r2SCAN+rVV10 predicts that SrTe(100) [Fm-3m] covered by Ru(0001) [P6_3/mmc] has a shortest nearest-neighbour distance across the interface of 2.77 Å and an interface dipole barrier of 2.30 eV. r2SCAN+U+rVV10 predicts that orthorhombic CoCs2I4 (Pnma, #62) has a splitting between the top valence band and the next same-spin band of 0.00 eV. r2SCAN+rVV10 predicts that orthorhombic BaTe4Y2 (Cmcm, #63) has a 5p orbital population per Ba atom (occupied states) of 6.0, a barycentre of the filled part of the Ba 5p band referenced to the valence band edge Ev of -13.13 eV, a 4d orbital population per Y atom (occupied states) of 1.8, a 5s orbital population per Te atom (occupied states) of 1.7, a barycentre of the filled part of the Te 5s band referenced to the valence band edge Ev of -10.38 eV and a 5p orbital population per Te atom (occupied states) of 4.8. HSE06+SOC gives hole carriers in monoclinic Ba2NSbZn (P2_1/m, #11) a thermoelectric power at 600 K and a carrier density of 1e+18 cm⁻³ of 546 μV/K, a thermoelectric power at 600 K and a carrier density of 1e+19 cm⁻³ of 348 μV/K, a thermoelectric power at 600 K and a carrier density of 1e+20 cm⁻³ of 161 μV/K and a thermoelectric power at 600 K and a carrier density of 1e+21 cm⁻³ of 31 μV/K. r2SCAN+rVV10 gives orthorhombic Bi2Se3 (Pnnm, #58) a magnetic moment per atom of 0.00 μB per atom. r2SCAN+rVV10 gives Sb2Se3(100) [Pnma] covered by TiSi2(001) [Fddd] (remark: this method failed a lab check: work of separation) a work of separation of 1.07 J/m². r2SCAN gives FeRu on amorphous SiO2 (remark: a learned potential made the glass) a Φm,eff of 4.406 eV, a vacuum work function of the electrode cleaved from the insulator of 4.573 eV and an ideal work of separation with unrelaxed surfaces of 0.819 J/m². r2SCAN gives monoclinic IrSnY2 (P2_1/m, #11) a second-order elastic constant C11 of 137 GPa, a second-order elastic constant C12 of 53.4 GPa, a second-order elastic constant C13 of 38.2 GPa, a second-order elastic constant C22 of 131 GPa, a second-order elastic constant C23 of 80.4 GPa and a second-order elastic constant C33 of 107 GPa.